Computed values

orthorhombic BaLu2O4 (Pnma), O vacancy, 4c site (0.07, 0.25, 0.57) by hybrid DFT (HSE06) (remark: further charges may be stable) => FWHM at 300 K of the luminescence from hole capture by a centre of charge +1 0.56 eV
NaCaSiO3(OH) (P21), Al on Si's site by r2SCAN with HSE06 band edges (remark: further charges may be stable) => full width at half maximum of the emission band at 300 K for electron capture at charge 0 0.82 eV
tetragonal Sc2TeO6 (P4_2/mnm), N substitutional on O, 8j site at (0.31, 0.31, 0.35) by r2SCAN with HSE06 band edges => full width at half maximum of the emission band at 300 K for electron capture at charge 0 0.65 eV
wollastonite (CaSiO3) (P-1), Ca vacancy, crystallographic site 2i, (x, y, z) = (0.03, 0.25, 0.01) by r2SCAN with HSE06 band edges => full width at half maximum of the emission band at 300 K for electron capture at charge -1 0.74 eV